crystal	space group	system	theory	density of states within about 0.2 eV of the Fermi energy [states/eV per atom]	average band velocity magnitude at E_F [10⁵ m/s]	strain energy per atom [meV/atom]	average of the two in-plane principal stresses (tension taken as positive) [GPa]
ZrIr2Zn	P4/mmm	+1.5% biaxial strain in the (110) plane, other dimensions held	HSE12s	0.176	5.483	11.20	7.389